{"compound": "Fe2 Rb3 S4", "space_group": "Pnma, orthorhombic", "system": "at 300 K", "method": "r2SCAN+rVV10", "a-axis lattice thermal conductivity [W/(m K)]": 0.79, "lattice thermal conductivity along the b axis [W/(m K)]": 1.0, "κ_lat (c axis) [W/(m K)]": 0.78}
{"compound": "O5 Pd2 Y2", "space_group": "P42/m, tetragonal", "system": "at 600 K", "method": "DFT (r2SCAN)", "a-axis lattice thermal conductivity [W/(m K)]": 3.2, "lattice thermal conductivity along the b axis [W/(m K)]": 3.2, "κ_lat (c axis) [W/(m K)]": 4.4}
{"compound": "Cs1 Lu1 S2", "space_group": "P63/mmc, hexagonal", "system": "at 300 K", "method": "r2SCAN+rVV10", "lattice contribution to the thermal conductivity [W/(m K)]": 4.4, "lattice contribution to thermal conductivity in the isotopically pure limit [W/(m K)]": 4.4, "polycrystalline lattice thermal conductivity (100 nm grain size) [W/(m K)]": 3.0, "thermal diffusivity α (lattice only) [mm²/s]": 3.1, "isochoric heat capacity Cv [MJ/(m³ K)]": 1.43, "heat-capacity-weighted relative anharmonic linewidth (% of phonon frequency)": 1.6}
{"compound": "Er3 La1 S6", "space_group": "P21/m, monoclinic", "system": "at 600 K", "method": "DFT (r2SCAN)", "lattice contribution to the thermal conductivity [W/(m K)]": 1.8, "lattice contribution to thermal conductivity in the isotopically pure limit [W/(m K)]": 1.8, "polycrystalline lattice thermal conductivity (100 nm grain size) [W/(m K)]": 1.4, "thermal diffusivity α (lattice only) [mm²/s]": 1.0, "isochoric heat capacity Cv [MJ/(m³ K)]": 1.73, "heat-capacity-weighted relative anharmonic linewidth (% of phonon frequency)": 3.7}
{"compound": "Li2CdSiS4", "space_group": "Pmn21", "system": "at 600 K", "method": "DFT (r2SCAN)", "a-axis lattice thermal conductivity [W/(m K)]": 2.7, "lattice thermal conductivity along the b axis [W/(m K)]": 1.7, "κ_lat (c axis) [W/(m K)]": 2.4}
{"compound": "Rb2PbTh2Te6", "space_group": "C2/m", "system": "at 300 K", "method": "r2SCAN+rVV10", "lattice contribution to the thermal conductivity [W/(m K)]": 0.91, "lattice contribution to thermal conductivity in the isotopically pure limit [W/(m K)]": 0.92, "polycrystalline lattice thermal conductivity (100 nm grain size) [W/(m K)]": 0.70, "thermal diffusivity α (lattice only) [mm²/s]": 0.95, "isochoric heat capacity Cv [MJ/(m³ K)]": 0.96, "heat-capacity-weighted relative anharmonic linewidth (% of phonon frequency)": 2.6}
{"compound": "SmMn(SeO3)2Cl", "space_group": "P-1", "system": "at 300 K", "method": "r2SCAN+U", "a-axis lattice thermal conductivity [W/(m K)]": 1.7, "lattice thermal conductivity along the b axis [W/(m K)]": 1.4, "κ_lat (c axis) [W/(m K)]": 1.5}
{"compound": "Mn2 O8 P2 Sr1", "space_group": "R-3, rhombohedral", "system": "at 300 K", "method": "r2SCAN+U", "lattice contribution to the thermal conductivity [W/(m K)]": 1.5, "lattice contribution to thermal conductivity in the isotopically pure limit [W/(m K)]": 1.5, "polycrystalline lattice thermal conductivity (100 nm grain size) [W/(m K)]": 1.4, "thermal diffusivity α (lattice only) [mm²/s]": 0.61, "isochoric heat capacity Cv [MJ/(m³ K)]": 2.46, "heat-capacity-weighted relative anharmonic linewidth (% of phonon frequency)": 4.8}